Calculated properties

DFT-LDA gives VAg3 [P63/mmc] (remark: doubtful: it includes the strain energy of another functional's geometry) a formation energy of 0.39 eV per atom.

r²SCAN predicts that ordered Ti₁.₅Hf₁.₅C₂ [P3m1] has a formation energy of -0.85 eV per atom.